First-principles data

According to r2SCAN meta-GGA, AlGe<sub>7</sub>Sc<sub>4</sub> (space group I-4m2, #119) has an absorption of a small sphere in water (400 to 700 nm) of 14 μm²/μm³ and an absorption of a small sphere in water (700 to 1350 nm) of 5.1 μm²/μm³.

At the r2SCAN meta-GGA level, Pt<sub>3</sub>RhZn (space group Cmcm, #63) shows an absorption of a small sphere in water (400 to 700 nm) of 11 μm²/μm³ and an absorption of a small sphere in water (700 to 1350 nm) of 2.8 μm²/μm³.

According to r2SCAN meta-GGA, CaIr<sub>2</sub>Zr (space group P4/mmm, #123) has an absorption of a small sphere in water (400 to 700 nm) of 20 μm²/μm³ and an absorption of a small sphere in water (700 to 1350 nm) of 5.0 μm²/μm³.

According to r2SCAN meta-GGA, HfNi<sub>5</sub>Sc<sub>4</sub> (space group P4/mmm, #123) has an absorption of a small sphere in water (400 to 700 nm) of 19 μm²/μm³ and an absorption of a small sphere in water (700 to 1350 nm) of 10 μm²/μm³.